Simulation summary

Q: What does DFT (r2SCAN) give for V$_{4}$Si$_{2}$N (#55)?
A: The formation energy is -0.79 eV/atom.

Q: What does r²SCAN+rVV10 give for CuMnSn$_{2}$Te$_{5}$ (#36)?
A: The plasma frequency is 2.32 eV, the rms Fermi velocity is 3.43 ×10⁵ m/s, the resistivity times mean free path is 33.5 ×10⁻¹⁶ Ω m², the lowest plasma frequency is 1.81 eV, the highest plasma frequency is 3.00 eV and the resistivity times mean free path along best axis is 20.1 ×10⁻¹⁶ Ω m².

Task: estimate the DFT (r2SCAN) result for the (001) surface of ScGeO (P4/nmm) (ending in Sc over 2 O).
Answer: work function 4.07 eV

Task: estimate the PET-OMat-S (machine-learned potential) result for Sr$_{2}$Au$_{3}$Si (#166).
Answer: shear modulus (Hill average) 16.48 GPa, Young's modulus (Hill average) 45.14 GPa, elastic constant C11 81.09 GPa, elastic constant C12 48.85 GPa, elastic constant C13 41.30 GPa and elastic constant C33 93.72 GPa

Task: estimate the DFT (r2SCAN) result for ZrNb$_{3}$C$_{4}$ (#166).
Answer: superconducting temperature at other mu star (0.10) 17 K and superconducting temperature at other mu star (0.16) 11 K

Task: estimate the r²SCAN+rVV10 result for amorphous Sn56Si23In21 oxide (remark: a learned potential made the glass).
Answer: density 5.68 g/cm³

Q: What does r²SCAN+rVV10 give for Na2LiSb (P63/mmc)?
A: The distance to the next valence band is 0.00 eV.

Task: estimate the r²SCAN+rVV10 result for C32H22Cd2N6O14 (P-1).
Answer: electron mass (along a) 38 m_e

Task: estimate the r²SCAN+rVV10 result for Bi5Nb3O15 (Pnc2).
Answer: electron mass (along c) 0.58 m_e and electron mass (along b) 0.59 m_e

Task: estimate the r²SCAN+U+rVV10 result for Rb$_{3}$Ti$_{2}$Br$_{9}$ (#36).
Answer: electron density of states mass 3.7 m_e, effective density of conduction states at 300 K 1.8e+20 per cm³, distance to the next conduction band of its spin 0.00 eV, distance to the conduction bottom of the other spin 0.51 eV, hole mass 7.5 m_e and hole density of states mass 5.7 m_e

Q: What does r²SCAN+rVV10 and r²SCAN give for ordered MgSe$_{0.75}$S$_{0.25}$ (#31)?
A: The elastic constant (C44) is 16.3 GPa, the elastic constant (C55) is 16.4 GPa and the elastic constant (C66) is 16.9 GPa.

Q: What does DFT (r2SCAN) give for Au4Ga3 (I-43d)?
A: The volume is 17.8 Å³/atom.